DFT results

| crystal | symmetry | system | functional | result |
|---|---|---|---|---|
| Sc4AuZnGa2 | R-3m, no. 166 | - | r²SCAN | theoretical band gap E_g 0.00 eV |
| wurtz-stannite Cu2CdSnS4 | - | vacant Sn site | r²SCAN with HSE06 band edges | number of unpaired electrons in the -2 charge state 2 |
| PtTe5 | Cmmm, no. 65 | at 4.5 GPa | r²SCAN+rVV10 | min. optical phonon freq. at Γ (imag. as negative) 35.68 1/cm |
| RbLiBi2Se4 | Cmcm, no. 63 | - | r²SCAN+rVV10 | avg. Bader vol. (Rb) 27.6 Å3; avg. Bader vol. (Li) 3.5 Å3; avg. Bader vol. (Bi) 24.2 Å3; avg. Bader vol. (Se) 36.5 Å3 |